Calculated properties

YAu4Hg2 (I4/mmm) / r2SCAN meta-GGA / formation energy: -0.33 eV/atom
NbTaGa (P63/mmc) / HSE06 hybrid DFT (remark: doubtful: it includes the strain energy of another functional's geometry) / formation energy: -0.26 eV/atom
NiAu14Sn (Amm2) / r2SCAN meta-GGA / formation energy: 0.03 eV/atom
SrAuS2 (C2/m) / r2SCAN meta-GGA / formation energy: -1.27 eV/atom
GaNbS2 (P-6m2) / r2SCAN meta-GGA / formation energy: -0.91 eV/atom
Cs3Sm2BiTe6 (C2/m) / r2SCAN+rVV10 / formation energy: -1.36 eV/atom
Ti2Zn2NiCuAl2 (P-4m2) / optB86b-vdW / formation energy: -0.31 eV/atom
Hf3Ir2AuAl3 (P-62m) / r2SCAN meta-GGA / formation energy: -0.88 eV/atom